Calculated properties

| compound | symmetry | functional | result |
|---|---|---|---|
| IrLaPt3Rh | Imma | hybrid DFT (HSE06) | volume of the conventional unit cell (24 atoms) 432.0 Å³ |
| O8SrTiV2 | P-3m1 | DFT (PBEsol) | cell volume V 173.2 Å³; number of atoms in the cell 12 |